First-principles data

We ran r²SCAN on Zr3MnIr2 (space group Cmmm) and found that its resistivity–mean free path product along the worst axis is 12.4 ×10⁻¹⁶ Ω m² and its spin polarization of the current is 26 %.

We ran r²SCAN on LuO3 (space group Cmcm) ((001) plane strained biaxially by -2%) and found that its mean density of states in a window of roughly ±0.2 eV centred on EF is 1.036 states/eV per atom, its strain energy Es is 3.736 meV atom⁻¹ and its mean in-plane stress (negative in compression) is -2.607 GPa.

We ran HSE on Na6PuO6 (space group R-3) and found that its calculated minimum direct band gap is 2.75 eV.

We ran GGA-PBEsol on Mo2Sn2C (space group P6_3/mmc) and found that its mean atomic volume is 16.6 Å³/atom.

When MnFe2Co3 (space group P4/mmm) ((110) plane strained biaxially by +2.4%) is calculated with r2SCAN+rVV10, the mean density of states in a window of roughly ±0.2 eV centred on EF is 0.225 states/eV per atom, the spin polarisation in the vicinity of the Fermi level is 29.03 %, the maximum spin magnetic moment on a single atom is 3.427 Bohr magnetons, the strain energy Es is 16.99 meV atom⁻¹ and the mean in-plane stress (negative in compression) is 9.340 GPa.

When holes in Rb2Zn3S4 (space group Ibam) is calculated with HSE06 + SOC, the thermopower at 300 K for a doping level of 1e+18 cm⁻³ is 693 μV K⁻¹, the thermopower at 300 K for a doping level of 1e+19 cm⁻³ is 496 μV K⁻¹, the thermopower at 300 K for a doping level of 1e+20 cm⁻³ is 303 μV K⁻¹ and the thermopower at 300 K for a doping level of 1e+21 cm⁻³ is 131 μV K⁻¹.

We ran r²SCAN on Ho8CoIn3 (space group P63mc) and found that its μ_net without 4f moments is 0.00 μB per formula unit.

When P-4m2 AlGaAs2(001) [zincblende (100)] on I-42d MgGeP2(001) is calculated with r2SCAN+rVV10, the shortest cross-interface distance d_min is 2.38 angstrom.

We ran r2SCAN+rVV10 on ScBi2 (space group I4/mmm) and found that its incompressibility is 37 GPa.

We ran r²SCAN on AlRuO3 (space group P2_1/c) and found that its mean atomic volume is 9.6 Å³/atom.

When InGa3AlP5 (space group Cm) is calculated with LDA, the ΔHf is -0.42 eV/atom.

We ran r2SCAN with HSE06 band edges on an interstitial H atom in CuGaOS (space group P2_1/c) (growth conditions giving the lowest defect formation energy) and found that its E_f(q = +1, EF = E_VBM) is 1.24 eV and its E_f(q = -1, EF = E_VBM) is 2.72 eV.

We ran r²SCAN on BaNiTiS3 (space group Cmcm) and found that its sulfur 3p occupation number per atom is 4.9 and its band center ε_3p − EF of occupied S states is -4.40 eV.

When Ba6SbP3 (space group P21/m) is calculated with r2SCAN+rVV10 shifted to the HSE06 gap, the long-wavelength index of refraction is 2.77, the high-frequency dielectric constant is 7.66, the 589 nm refractive index is 3.38, the birefringence Δn at long wavelengths is 0.042, the birefringence at a wavelength of 589 nm is 0.492 and the absorption threshold for vertical transitions at α = 1 μm⁻¹ is 1.14 eV.

We ran r²SCAN on TaGe2 on AlGaN2(0001) and found that its interface energy is 2.03 J/m2.

When MnScInTe3 (space group Pnma) is calculated with r2SCAN+rVV10, the Vzz(Mn) is -1.57 ×10²¹ V/m², the electric field gradient asymmetry η at the manganese nucleus is 0.19, the size of the Mn NMR quadrupolar coupling CQ is 12.5 MHz, the highest NQR transition frequency for Mn is 3.73 MHz, the Vzz(Sc) is 0.34 ×10²¹ V/m² and the electric field gradient asymmetry η at the scandium nucleus is 0.72.